orthorhombic NbVW in Cmme
functional: r²SCAN
imaginary part of the dielectric constant due to interband transitions at 0.5 eV: 98
imaginary part of the dielectric constant due to interband transitions at 0.75 eV: 60
imaginary part of the dielectric constant due to interband transitions at 1 eV: 45
imaginary part of the dielectric constant due to interband transitions at 1.25 eV: 31
imaginary part of the dielectric constant due to interband transitions at 1.5 eV: 27
imaginary part of the dielectric constant due to interband transitions at 2 eV: 26

tetragonal PtZnAl₄ in I4₁/amd
functional: r²SCAN
imaginary part of the dielectric constant due to interband transitions at 3 eV: 22
imaginary part of the dielectric constant due to interband transitions at 5 eV: 5.2

monoclinic LaCu₆ in P2₁/c
functional: r²SCAN
imaginary part of the dielectric constant due to interband transitions at 3 eV: 11
imaginary part of the dielectric constant due to interband transitions at 5 eV: 6.8

NiPd2Zn4 in I4/mmm
functional: r²SCAN
imaginary part of the dielectric constant due to interband transitions at 0.5 eV: 66
imaginary part of the dielectric constant due to interband transitions at 0.75 eV: 28
imaginary part of the dielectric constant due to interband transitions at 1 eV: 16
imaginary part of the dielectric constant due to interband transitions at 1.25 eV: 15
imaginary part of the dielectric constant due to interband transitions at 1.5 eV: 16
imaginary part of the dielectric constant due to interband transitions at 2 eV: 13

tetragonal BaNiRhSn₂ in I-4m2
functional: r²SCAN
imaginary part of the dielectric constant due to interband transitions at 0.5 eV: 32
imaginary part of the dielectric constant due to interband transitions at 0.75 eV: 21
imaginary part of the dielectric constant due to interband transitions at 1 eV: 14
imaginary part of the dielectric constant due to interband transitions at 1.25 eV: 19
imaginary part of the dielectric constant due to interband transitions at 1.5 eV: 11
imaginary part of the dielectric constant due to interband transitions at 2 eV: 13

tetragonal SrIr₄Zn₈ in I4/mmm
functional: r²SCAN
imaginary part of the dielectric constant due to interband transitions at 0.5 eV: 54
imaginary part of the dielectric constant due to interband transitions at 0.75 eV: 35
imaginary part of the dielectric constant due to interband transitions at 1 eV: 26
imaginary part of the dielectric constant due to interband transitions at 1.25 eV: 18
imaginary part of the dielectric constant due to interband transitions at 1.5 eV: 12
imaginary part of the dielectric constant due to interband transitions at 2 eV: 8.8

monoclinic Y₂Pt₂Ga₃ in C2/m
functional: r²SCAN
imaginary part of the dielectric constant due to interband transitions at 0.5 eV: 65
imaginary part of the dielectric constant due to interband transitions at 0.75 eV: 38
imaginary part of the dielectric constant due to interband transitions at 1 eV: 29
imaginary part of the dielectric constant due to interband transitions at 1.25 eV: 32
imaginary part of the dielectric constant due to interband transitions at 1.5 eV: 27
imaginary part of the dielectric constant due to interband transitions at 2 eV: 17

monoclinic Pd₈P₂Te in C2/m
functional: r²SCAN
imaginary part of the dielectric constant due to interband transitions at 0.5 eV: 86
imaginary part of the dielectric constant due to interband transitions at 0.75 eV: 54
imaginary part of the dielectric constant due to interband transitions at 1 eV: 38
imaginary part of the dielectric constant due to interband transitions at 1.25 eV: 30
imaginary part of the dielectric constant due to interband transitions at 1.5 eV: 25
imaginary part of the dielectric constant due to interband transitions at 2 eV: 14